First-principles data

LaRh6SiSb3 (P-6m2, hexagonal) was studied in r²SCAN, where its intraband plasma frequency equals 3.30 eV, its r.m.s. Fermi speed equals 3.56 ×10⁵ m/s, its resistivity–mean free path product (ρλ) equals 17.8 ×10⁻¹⁶ Ω m², its smallest principal plasma frequency equals 3.20 eV, its maximum plasma frequency equals 3.35 eV and its ρλ product along the best axis equals 17.3 ×10⁻¹⁶ Ω m².
CaPtIn6 (P4/mmm, tetragonal) was studied in r²SCAN, where its intraband plasma frequency equals 5.05 eV, its r.m.s. Fermi speed equals 8.82 ×10⁵ m/s, its resistivity–mean free path product (ρλ) equals 18.3 ×10⁻¹⁶ Ω m², its smallest principal plasma frequency equals 4.80 eV, its maximum plasma frequency equals 5.17 eV and its ρλ product along the best axis equals 17.3 ×10⁻¹⁶ Ω m².